formula & symmetry & theory & result \\
\hline
ZnMoZr$_6$ & I4/mmm, tetragonal & r2SCAN meta-GGA & average Bader charge of Zr 0.43 e; average Bader charge of Mo -1.49 e; average Bader charge of Zn -1.08 e \\
InIrMg$_2$Ba & P4/mmm, tetragonal & r2SCAN meta-GGA & average Bader charge of Ba 1.11 e; average Bader charge of Mg 1.31 e; average Bader charge of Ir -3.57 e; average Bader charge of In -0.15 e \\
Am$_3$AlS$_6$ & Cmc2$_1$, orthorhombic & r2SCAN meta-GGA & average Bader charge of Al 2.35 e; average Bader charge of Am 1.80 e; average Bader charge of S -1.29 e \\
InAg$_2$BaGe & Imm2, orthorhombic & r2SCAN meta-GGA & average Bader charge of Ba 1.28 e; average Bader charge of Ag -0.37 e; average Bader charge of In 0.15 e; average Bader charge of Ge -0.69 e \\
TlKTe & Pnma, orthorhombic & r2SCAN+rVV10 & average Bader charge of K 0.78 e; average Bader charge of Tl 0.29 e; average Bader charge of Te -1.07 e \\
Nb$_5$Ge$_2$Sb & I4/mcm, tetragonal & r2SCAN meta-GGA & average Bader charge of Nb 0.72 e; average Bader charge of Ge -1.16 e; average Bader charge of Sb -1.28 e \\
ordered Hf$_{0.5}$Zr$_{0.5}$Ge & R$\bar{3}$m, rhombohedral & r2SCAN meta-GGA & average Bader charge of Hf 1.60 e; average Bader charge of Zr 1.57 e; average Bader charge of Ge -1.59 e \\
La2Rh3Si5 & Ibam & r2SCAN meta-GGA & average Bader charge of La 1.53 e; average Bader charge of Rh -1.11 e; average Bader charge of Si 0.05 e \\